DFT results

SrVO3F in Pnma was studied in r2SCAN, where its conventional cell volume equals 323.8 Å³ and its number of formula units Z equals 4.
Within r2SCAN, Ca4MnBN6 in I-42m, tetragonal is found to have a conventional cell volume of 389.8 Å³ and a number of formula units Z of 2.
Within r2SCAN, Ti5CuSb2 in I4/mcm, tetragonal is found to have a conventional cell volume of 556.2 Å³ and a number of formula units Z of 4.
Within PBEsol, CaCu5-type LaNi5 in P6/mmm is found to have a conventional cell volume of 82.34 Å³ and a number of formula units Z of 1.
Y-caesium tin iodide was studied in LDA, where its conventional cell volume equals 801.6 Å³ and its number of formula units Z equals 4.
V6CrAl in Amm2, orthorhombic was studied in r2SCAN, where its conventional cell volume (Z = 2) equals 211.4 Å³ and its volume per atom equals 13.21 Å³.
Within r2SCAN, ScAlF6 in Fm-3m, cubic is found to have a conventional cell volume of 443.5 Å³ and a number of atoms in the cell of 32.
Within PET-OMat-S+D3(BJ) (machine-learned potential), cubic barium difluoride is found to have a conventional cell volume (Z = 4) of 243.4 Å³ and a volume per atom of 20.28 Å³.